Computed values

TiTa5Nb2 (space group I4/mmm, tetragonal)
functional: r2SCAN
resistivity times mean free path along worst axis: 5.27 ×10⁻¹⁶ Ω m²

Cr2N (space group P-31m, trigonal)
functional: r2SCAN
resistivity times mean free path along worst axis: 26.4 ×10⁻¹⁶ Ω m²

PdAg3Au2 (space group P6/mmm, hexagonal)
functional: r2SCAN
resistivity times mean free path along worst axis: 17.7 ×10⁻¹⁶ Ω m²

Ti8C3ON4 (space group R-3m, rhombohedral)
functional: r2SCAN
resistivity times mean free path along worst axis: 11.8 ×10⁻¹⁶ Ω m²

Sc6IrAg5 (space group Cmmm, orthorhombic)
functional: r2SCAN
resistivity times mean free path along worst axis: 16.8 ×10⁻¹⁶ Ω m²

MgAgIn (space group I4mm, tetragonal)
functional: r2SCAN
resistivity times mean free path along worst axis: 44.0 ×10⁻¹⁶ Ω m²

Tm5Ir4Si10 (space group P4/mbm)
functional: r2SCAN
resistivity times mean free path along worst axis: 47.4 ×10⁻¹⁶ Ω m²

SrPdGa (space group P63/mmc)
functional: r2SCAN
resistivity times mean free path along worst axis: 19.8 ×10⁻¹⁶ Ω m²

GdTl (space group P4/mmm)
functional: r2SCAN
resistivity times mean free path along worst axis: 65.1 ×10⁻¹⁶ Ω m²

RhSe (space group Cmcm, orthorhombic)
functional: r2SCAN+rVV10
resistivity times mean free path along worst axis: 16.9 ×10⁻¹⁶ Ω m²

EuPdTl2 (space group Cmcm, orthorhombic)
functional: r2SCAN
resistivity times mean free path along worst axis: 18.3 ×10⁻¹⁶ Ω m²
spin polarisation of current: -14 %

Ti5Mo3 (space group Pmm2, orthorhombic)
functional: r2SCAN
resistivity times mean free path along worst axis: 12.6 ×10⁻¹⁶ Ω m²

La2NiPt3P4 (space group P-4m2, tetragonal)
functional: r2SCAN
resistivity times mean free path along worst axis: 48.5 ×10⁻¹⁶ Ω m²

Hf2ZrRu3 (space group P-3m1)
functional: r2SCAN
resistivity times mean free path along worst axis: 25.4 ×10⁻¹⁶ Ω m²

Ti4AuGeN2 (space group P-6m2, hexagonal)
functional: r2SCAN
resistivity times mean free path along worst axis: 48.5 ×10⁻¹⁶ Ω m²

HfGaSn (space group Cmcm, orthorhombic)
functional: r2SCAN
resistivity times mean free path along worst axis: 17.2 ×10⁻¹⁶ Ω m²

Mg2AuZn (space group P4/mmm)
functional: r2SCAN
resistivity times mean free path along worst axis: 9.74 ×10⁻¹⁶ Ω m²

Ti2TaNb (space group Cmcm, orthorhombic)
functional: r2SCAN
resistivity times mean free path along worst axis: 7.57 ×10⁻¹⁶ Ω m²
spin polarisation of current: 15 %

BiSn5Se7 (space group Cmcm, orthorhombic)
functional: r2SCAN+rVV10
resistivity times mean free path along worst axis: 60.7 ×10⁻¹⁶ Ω m²

La3Pt8Ga3 (space group C2/m)
functional: r2SCAN
resistivity times mean free path along worst axis: 39.8 ×10⁻¹⁶ Ω m²

Zr2NiPd (space group Amm2, orthorhombic)
functional: r2SCAN
resistivity times mean free path along worst axis: 21.6 ×10⁻¹⁶ Ω m²

La3Pd8Zn (space group R3m, rhombohedral)
functional: r2SCAN
resistivity times mean free path along worst axis: 38.8 ×10⁻¹⁶ Ω m²

Sc2HfZn8 (space group C2/m)
functional: r2SCAN
resistivity times mean free path along worst axis: 23.0 ×10⁻¹⁶ Ω m²

HfTa2Nb (space group Immm)
functional: r2SCAN
resistivity times mean free path along worst axis: 7.90 ×10⁻¹⁶ Ω m²